Calculated properties

| Crystal | Symmetry | Method | Cell volume [Å³] | Number of atoms in the cell |
|---|---|---|---|---|
| SbSe5 | P2/m, monoclinic | PET-OMAD-S (machine-learned potential) | 142.6 | 6 |